DFT results

In2GaAlSb3As (P1) was studied in r²SCAN-L, where its unit cell volume (8 atoms) equals 242.9 Å³.

SrBi2ZrO6 (R3) was studied in TM, where its unit cell volume (hexagonal axes) equals 468.5 Å³, its number of atoms in the cell equals 30 and its volume per atom equals 15.62 Å³.

Within r2SCAN meta-GGA, Ba10Ge7O3 (P-6m2) is found to have a unit cell volume (20 atoms) of 617.0 Å³.

Within PET-OMAD-S (machine-learned potential), Pt5InAl4 (P4/mmm) is found to have a unit cell volume of 150.1 Å³, a number of formula units Z of 1 and a volume per atom of 15.01 Å³.

Si (elemental silicon) (P21/m) was studied in r2SCAN meta-GGA, where its unit cell volume (10 atoms) equals 207.5 Å³.

BiMgZnO2(AsO4) (P21/m) was studied in r2SCAN meta-GGA, where its unit cell volume equals 520.4 Å³ and its number of atoms in the cell equals 40.

MnSe (R-3m) was studied in r2SCAN meta-GGA, where its unit cell volume (hexagonal axes) equals 119.6 Å³ and its number of formula units Z equals 3.

Ti2AuB (Cmcm) was studied in r2SCAN meta-GGA, where its unit cell volume equals 218.6 Å³ and its number of formula units Z equals 4.

BiSc3Te2 (Immm) was studied in r²SCAN+rVV10, where its unit cell volume (12 atoms) equals 309.1 Å³ and its volume per atom equals 25.76 Å³.

Au11In9 (C2/m) was studied in r2SCAN meta-GGA, where its unit cell volume (Z = 2) equals 840.0 Å³.

Within PET-OMat-S (machine-learned potential), SnSb2O6 (C2/c) is found to have a unit cell volume of 481.6 Å³ and a number of formula units Z of 4.

Within r2SCAN meta-GGA, W3MoGe2Si6 (Pm) is found to have a unit cell volume of 165.9 Å³ and a number of atoms in the cell of 12.